Computed values

crystal; symmetry; method; remark; result
monoclinic Ni₂SiY₂; C2/m; DFT (PBEsol); -; volume of the conventional unit cell (10 atoms) 172.9 Å³
monoclinic BiO₄Sc; P2/c; r2SCANh; -; "volume of the conventional unit cell 149.8 Å³; number of atoms in the cell 12; volume per atom 12.48 Å³"
orthorhombic barium titanate; -; DFT (PBE); -; "volume of the conventional unit cell 134.7 Å³; number of formula units Z 2; volume per atom 13.47 Å³"
tetragonal barium diuranate (BaU₂O₇); I4/mmm; r2SCAN+rVV10; -; "volume of the conventional unit cell 288.4 Å³; number of formula units Z 2"
Fe2Al; P-3m1; DFT (PBEsol); -; "volume of the conventional unit cell 35.36 Å³; number of formula units Z 1; volume per atom 11.79 Å³"
orthorhombic BaCaGe₂Zn₂; Imm2; PET-OMat-S (machine-learned potential); -; "volume of the conventional unit cell 615.0 Å³; number of formula units Z 4"
rhombohedral CsKO₃Sn₂; R3̄m; r2SCAN+rVV10; -; "volume of the conventional unit cell (hexagonal axes) 487.2 Å³; number of formula units Z 3; volume per atom 23.20 Å³"
α-NiMoO4; C2/m; r2SCAN+rVV10; -; volume of the conventional unit cell (48 atoms) 576.7 Å³
orthorhombic O₃SrTc; Pnma; r2SCAN meta-GGA; -; "volume of the conventional unit cell 247.4 Å³; number of formula units Z 4; volume per atom 12.37 Å³"
Cd2AsBr; I-42d; HSE06+D3; -; "volume of the conventional unit cell 479.5 Å³; number of formula units Z 4"
Hf5MoN6; C2/m; r2SCAN meta-GGA; -; "volume of the conventional unit cell (Z = 2) 273.1 Å³; volume per atom 11.38 Å³"
rhombohedral GeSi₃Sn; R3m; DFT (PBEsol); -; "volume of the conventional unit cell (hexagonal axes) 695.3 Å³; number of formula units Z 6"
BaRh2P2; C2/c; r2SCAN meta-GGA; -; "volume of the conventional unit cell 397.8 Å³; number of atoms in the cell 20"
Ta3TiCo2; Fmm2; vdW-DF3-opt2; -; "volume of the conventional unit cell 358.9 Å³; number of formula units Z 4"
orthorhombic MoNb₂Se₈W; Pmm2; GFN1-xTB (tight binding); doubtful: it relaxed to a cell whose proportions differ from the given one's by over 8%; "volume of the conventional unit cell (12 atoms) 222.4 Å³; volume per atom 18.53 Å³"
triclinic Fe₁₆O₄₃Sr₁₆; P1̄; r2SCAN+U; -; "volume of the conventional unit cell 942.8 Å³; number of formula units Z 1"
orthorhombic O₄Sr₂; Cmcm; r2SCAN meta-GGA; -; "volume of the conventional unit cell 385.2 Å³; number of atoms in the cell 24; volume per atom 16.05 Å³"
La7YSe12; C2; HSE06 hybrid DFT; -; volume of the conventional unit cell (40 atoms) 1378 Å³
orthorhombic Ag₃Sr₃Zn₂; Cmcm; r2SCAN meta-GGA; -; "volume of the conventional unit cell (Z = 4) 845.4 Å³; volume per atom 26.42 Å³"
tetragonal CoFeGa₄; I4/mmm; r2SCAN meta-GGA; -; "volume of the conventional unit cell 181.1 Å³; number of atoms in the cell 12; volume per atom 15.09 Å³"
ζ-Mn2N; Pbcn; r2SCAN meta-GGA; -; volume of the conventional unit cell (Z = 4) 119.9 Å³
rhombohedral Bi₂O₁₂Se₃; R3̄; r2SCAN meta-GGA; -; volume of the conventional unit cell (hexagonal axes, 102 atoms) 1920 Å³
rhombohedral MgS₂Se₂Zn₃; R3m; r2SCAN+rVV10; -; "volume of the conventional unit cell (hexagonal axes, 24 atoms) 520.3 Å³; volume per atom 21.68 Å³"
K2Na3Br5; I4/mmm; DFT (PBEsol); -; "volume of the conventional unit cell 599.9 Å³; number of formula units Z 2"